{"formula": "AlInZnSe4", "sg": "I-4", "case": "T/K = 300", "xc": "r2SCAN+rVV10", "third- to second-order force ratio F3/F2 in percent at classical thermal displacements": 18, "four-phonon share of heat-carrying phonon scattering in per cent": 9, "percentage of lattice thermal conductivity from wave-like tunnelling": 1}
{"formula": "rhombohedral NiLaO3", "xc": "r2SCAN+U", "real permittivity ε′ at 633 nm": 1.4, "ε″(633 nm)": 3.5}
{"formula": "Pt2Mo-type Ni2V", "case": "(001) plane strained biaxially by -2.4%", "xc": "GGA-PBEsol", "wavenumber of the lowest-lying optical phonon at the Brillouin zone centre (negative if imaginary) [1/cm]": 207.1}
{"formula": "Lu2Sn2O7 (lutetium stannate)", "sg": "Fd-3m", "xc": "r²SCAN", "κ_lat along the a axis at room temperature from the phonon Boltzmann equation in r2SCAN [W m⁻¹ K⁻¹]": 2.41, "lattice thermal conductivity along the b axis at room temperature (BTE, r2SCAN) [W m⁻¹ K⁻¹]": 2.41, "c-axis κ_lat at room temperature from first-principles Boltzmann transport (r²SCAN) [W m⁻¹ K⁻¹]": 2.41, "thermal-conductivity-weighted median phonon mean free path at room temperature from r2SCAN BTE calculations [nm]": 18.5, "Tr(κL)/3 of the isotopically pure material at room temperature (BTE, r2SCAN functional) [W m⁻¹ K⁻¹]": 2.42, "r2SCAN BTE 4ph share of heat-carrying phonon scattering at room temperature [%]": 17.7}
{"formula": "Sn2Sr", "sg": "R-3m", "xc": "r²SCAN", "density of electronic states at εF [per eV per atom]": 0.13}
{"formula": "GaNbO4", "sg": "P2/c", "case": "(010) surface, 11.1 Å film", "xc": "r2SCAN+D3(BJ)-ATM", "surface ionization potential (IP) [eV]": 7.72}
{"formula": "Si0.36Ca0.35Al0.29O1.505 glass", "xc": "r2SCAN+rVV10", "remark": "a learned potential made the glass", "mean Born charge of Al [e]": 2.64, "mean Born charge of Ca [e]": 2.35, "mean Born charge of O [e]": -1.79, "mean Born charge of Si [e]": 3.04}
{"formula": "Ga2IrRhBa", "sg": "P4/nmm", "xc": "r²SCAN", "density of electronic states at εF [per eV per atom]": 0.42}
{"formula": "PbTeO3 (lead tellurite)", "sg": "P41", "case": "(100)-oriented surface, O termination above O and Pb2Te2, from the bulk band edges", "xc": "r²SCAN", "surface electron affinity (EA) [eV]": 2.65}
{"formula": "AsTeO5", "sg": "C2/c", "xc": "r²SCAN", "4s orbital population per As atom (occupied states)": 0.6, "occupied As 4s band centre relative to EF [eV]": -10.77, "4p orbital population per As atom (occupied states)": 1.1, "occupied As 4p band centre relative to EF [eV]": -6.79, "5s orbital population per Te atom (occupied states)": 1.2, "occupied Te 5s band centre relative to EF [eV]": -9.69}
{"formula": "Hf2FeNiBi2", "sg": "I-42d", "xc": "r²SCAN", "first-order pressure coefficient of the electronic gap [meV/GPa]": 2.9, "theoretical band-gap deformation potential dE_g/d ln V [eV]": -0.38, "theoretical V(∂Eg^dir/∂V) [eV]": -0.82, "bulk modulus (K) [GPa]": 131}
{"formula": "In4BP2As3", "sg": "R3m", "xc": "LDA", "electronic density of states near the Fermi level (within about 0.2 eV) [states/eV per atom]": 0.042}
{"formula": "InSrAsO", "sg": "P63mc", "case": "electron transport", "xc": "HSE06+SOC", "thermoelectric power at room temperature and a carrier density of 1e+18 cm⁻³ [μV K⁻¹]": -259, "thermoelectric power at room temperature and a carrier density of 1e+19 cm⁻³ [μV K⁻¹]": -97, "thermoelectric power at room temperature and a carrier density of 1e+20 cm⁻³ [μV K⁻¹]": -29}
{"formula": "CsRb2MgF5", "sg": "Immm", "xc": "r²SCAN", "theoretical bandgap [eV]": 6.59}
{"formula": "BaNiN3", "sg": "C2/m", "xc": "r2SCAN+SOC", "remark": "The undoped crystal's own electrons and holes change the coefficient by 10 μV/K or more up to 10¹⁹ per cm³ at 600 K and up to 10²⁰ at 900 K, and the second set's often at heavier doping and lower temperature too. Those values, of which some even have their sign reversed, hang on the gap, and on giving electrons and holes the same relaxation time. r2SCAN usually makes a gap too narrow. HSE06 gives these bands a gap of 1.66 eV; The holes are so heavy that they may hop rather than move in bands, which the calculation assumes", "300 K conductivity-to-relaxation-time ratio (undoped) [×10¹⁸ per Ω m s]": 6.1e-05, "600 K conductivity-to-relaxation-time ratio (undoped) [×10¹⁸ per Ω m s]": 0.035, "900 K conductivity-to-relaxation-time ratio (undoped) [×10¹⁸ per Ω m s]": 0.29}
{"formula": "SrBa3O3", "sg": "Pm-3m", "xc": "r²SCAN", "magnetic moment per atom [μB/atom]": 0.00}
{"formula": "C6H4O2NI", "sg": "P21", "xc": "r2SCAN+rVV10", "theoretical min. direct gap [eV]": 2.34, "bandgap calculated with spin–orbit coupling (SOC) [eV]": 2.20}
{"formula": "Ag2La13", "sg": "P-1", "xc": "r²SCAN", "unscreened plasma frequency [eV]": 1.63, "rms Fermi velocity ⟨v_F²⟩^(1/2) [×10⁵ m/s]": 1.70, "ρ·λ [×10⁻¹⁶ Ω m²]": 34.8, "minimum plasma frequency [eV]": 1.47, "largest principal value of ωp [eV]": 1.75, "resistivity–mean free path product along the best axis [×10⁻¹⁶ Ω m²]": 31.2}
{"formula": "Y2GeO5", "sg": "P21/c", "case": "electrons", "xc": "HSE06+SOC", "maximum power factor per unit relaxation time (PF/τ) at room temperature [×10¹⁰ W/(m K² s)]": 2.8, "maximum power factor per unit relaxation time (PF/τ) at 600 K [×10¹⁰ W/(m K² s)]": 7.7, "maximum power factor per unit relaxation time (PF/τ) at 900 K [×10¹⁰ W/(m K² s)]": 14}
{"formula": "CdHoCsTe3", "sg": "Cmcm", "case": "In on the Cd site (In(Cd))", "xc": "r2SCAN+rVV10 with HSE06 band edges", "unpaired electron count at charge +1": 0.00, "unpaired electron count at charge 0": 1, "unpaired electron count at charge -1": 0.00}
{"formula": "Ir2Rh6V", "sg": "C2/m", "xc": "r²SCAN", "density of states at the Fermi energy including spin-orbit interaction [per eV per atom]": 0.95, "E_coh with spin-orbit coupling [eV atom⁻¹]": 5.63}
{"formula": "Pr4Pd10In21", "sg": "C2/m", "xc": "r²SCAN", "average Bader volume per Pr atom [Å^3]": 21.8, "average Bader volume per Pd atom [Å^3]": 21.4, "average Bader volume per In atom [Å^3]": 21.5}
{"formula": "Ga2Se3 (gallium(III) selenide)", "sg": "P61", "case": "(10-10) plane strained biaxially by -0.5%", "xc": "r²SCAN", "directionally averaged hole effective mass (harmonic mean) [mₑ]": 0.582, "strain energy [meV/atom]": 0.406, "average in-plane stress (tensile positive) [GPa]": -0.420}
{"formula": "InAuCuSc", "sg": "F-43m", "xc": "r²SCAN", "average Bader volume per Sc atom [Å^3]": 11.0, "average Bader volume per Cu atom [Å^3]": 16.7, "average Bader volume per Au atom [Å^3]": 24.4, "average Bader volume per In atom [Å^3]": 18.7}